Calculated properties

Q: What does a search for surface states (r²SCAN+rVV10) give for ordered ZnSn0.5Si0.5N2 (Pc) (face: (0 1 0))?
A: The computed energy range of the band gap covered by surface states is 1.34 eV, the computed band gap narrowing due to occupied surface states is 0.60 eV and the computed band gap narrowing due to unoccupied surface states is 0.75 eV.